## PbCd2Cl6 [P-31m]
r2SCAN+rVV10 results
cell volume: 242.0 Å³
number of atoms in the cell: 9

## L10 ZnPt [P4/mmm]
SCAN results
conventional cell volume: 27.56 Å³
number of atoms in the cell: 2

## In2AlAs3 [P3m1]
MACE-MPA-0 (machine-learned potential) results
unit cell volume: 164.4 Å³
number of formula units Z: 1

## InScO3 [R-3c]
WC results
unit cell volume (hexagonal axes, 30 atoms): 368.1 Å³

## AgNb3O8 [C2/c]
HSE06 hybrid DFT results
unit cell volume: 604.3 Å³
number of atoms in the cell: 48

## MnPt2Al4 [R-3m]
DFT (PBEsol) results
unit-cell volume (hexagonal axes): 312.9 Å³
number of formula units Z: 3

## Cu2S [Cmcm]
HSE06 hybrid DFT results
volume of the unit cell: 206.0 Å³
number of atoms in the cell: 12
volume per atom: 17.17 Å³

## Ca3GeO [Imma]
MACE-MPA-0 (machine-learned potential) results
unit cell volume: 434.5 Å³
number of formula units Z: 4

## AlVSe4 [C2]
DFT (PBEsol) results
volume of the conventional unit cell: 302.2 Å³
number of formula units Z: 2
volume per atom: 25.18 Å³

## Mg3V2O5 [C2/m]
r2SCAN+U results
cell volume V (Z = 2): 192.6 Å³

## wurtzite ZnTe
HSE06 hybrid DFT results
cell volume: 116.1 Å³
number of atoms in the cell: 4
volume per atom: 29.03 Å³

## zinc-blende InAs [F-43m]
r2SCANh results
cell volume: 225.9 Å³
number of atoms in the cell: 8